DFT results

| compound | symmetry | method | result | experiment |
|---|---|---|---|---|
| CrCs2O4Rb | C2 | r2SCAN+U | energy above hull 38 meV/atom; density 4.23 g/cm³ | - |
| Ba3Ga2InO8 | C2/m | r2SCAN | energy above hull 73 meV/atom; cohesive energy 4.99 eV/atom; density 5.97 g/cm³ | - |
| barium calcium carbonate (BaCa(CO3)2) | C2/c | r2SCAN | energy above hull 10 meV/atom; cohesive energy 6.07 eV/atom; density 3.67 g/cm³ | BaCa(CO3)2 (barytocalcite, P21/m): density = 3.71 g/cm³ |
| C15H18F2O4 | P2_1 | r2SCAN+rVV10 | energy above hull 209 meV/atom; cohesive energy 4.75 eV/atom; density 1.50 g/cm³ | - |